DFT results

r2SCAN gives YRhGe₂ (R3̄m, rhombohedral) an interband contribution to ε2 at 0.5 eV of 34, an interband contribution to ε2 at 0.75 eV of 28, an interband contribution to ε2 at 1 eV of 29, an interband contribution to ε2 at 1.25 eV of 23, an interband contribution to ε2 at 1.5 eV of 19 and an interband contribution to ε2 at 2 eV of 12.
r2SCAN gives a Ce-for-Ta substitution in O₇₁.₄₃Ta₂₈.₅₇ glass (site-mean value, Fermi energy at the valence band edge, chemical potentials from face-centered cubic cerium and body-centered cubic tantalum) (remark: the same calculation in HSE06 failed its lab check; a learned potential made the glass) an E_f (q = 0) of 1.55 eV, an E_f (q = -1) of 1.91 eV and an E_f (q = -2) of 4.73 eV.
r²SCAN+rVV10 predicts that VSI (C2/m, monoclinic) has an elastic shear modulus of 19 GPa and a Young's modulus (Y) of 47 GPa.
r²SCAN+U gives Ba₂Ti₅O₉ (Pmm2, orthorhombic) a theoretical min. direct gap of 0.39 eV.